{"compound": "CaFeO2", "space_group": "P-421m", "method": "r2SCAN+U", "net magnetic moment [μB per formula unit]": 0.00}
{"compound": "triclinic vanadium silver oxide (V2AgO6)", "space_group": "No. 2", "method": "HSE", "remark": "other calculations of this phase find no net moment", "total magnetic moment [μB per formula unit]": 1.00}